Computed values

According to r2SCAN+D3(BJ), neutral V_Se (site 2 of 3) in In₄Se₃S in P3̄m1 (supercell of 48 atoms) has an average displacement of first-nearest-neighbor atoms away from the defect site of -0.391 Å and a largest atomic shift in the host crystal of 0.392 Å. According to DFT-r2SCAN, neutral V_Zr (site 1 of 2) in Zr₂Sn in Pnma (supercell of 24 atoms) has an average displacement of first-nearest-neighbor atoms away from the defect site of -0.029 Å and a largest atomic shift in the host crystal of 0.146 Å. According to DFT-r2SCAN, neutral Mo_Ta (next to 8 Ta) in Ta₇Mo in Im3̄m (supercell of 32 atoms) has an average displacement of first-nearest-neighbor atoms away from the defect site of -0.047 Å and a largest atomic shift in the host crystal of 0.051 Å. According to DFT-r2SCAN, neutral Ga_V (site 1 of 4) in V₈GaC₄ in P1̄ (supercell of 26 atoms) has an average displacement of first-nearest-neighbor atoms away from the defect site of 0.066 Å and a largest atomic shift in the host crystal of 0.099 Å. According to DFT-r2SCAN, neutral V_Cu in CaNiCuSi₂ in I4̄m2 (supercell of 25 atoms) has an average displacement of first-nearest-neighbor atoms away from the defect site of -0.157 Å and a largest atomic shift in the host crystal of 0.184 Å. According to DFT-r2SCAN, a neutral Ni vacancy in σ-Ni2P2O7 in P21/c (44-atom cell) (remark: not the ground state) has an average displacement of first-nearest-neighbor atoms away from the defect site of 0.237 Å and a largest atomic shift in the host crystal of 0.689 Å.